Simulation summary

Within r2SCAN+rVV10, α-NaVO3 [C2/c] is found to have a depth of the self-trapped electron's level of 1.53 eV, an electron self-trapping energy of 0.66 eV and a depth of the level of an electron self-trapped on V of 1.53 eV.

Within r²SCAN, monoclinic YO₂H is found to have a depth of the self-trapped electron's level of 2.52 eV, an electron self-trapping energy of 0.43 eV and a depth of the level of an electron self-trapped on Y of 0.00 eV.

Within r²SCAN, VTlO₃ [Pbcm] is found to have a depth of the self-trapped electron's level of 1.50 eV and an electron self-trapping energy of 0.59 eV.

Within r²SCAN, HfGeO4 [I41/a] is found to have a depth of the self-trapped electron's level of 2.04 eV, an electron self-trapping energy of 0.56 eV and a self-trapping energy of an electron on a metal or metalloid of 0.56 eV.